DFT results

## vacancy-ordered double perovskite rubidium hexabromotellurate(IV) in No. 225
DFT (r2SCAN) results
volume of the conventional unit cell (Z = 4): 1281 Å³
volume per atom: 35.59 Å³

## Ir4VMg3 in No. 166
SevenNet-0 (machine-learned potential) results
unit cell volume (hexagonal axes): 355.8 Å³
number of formula units Z: 3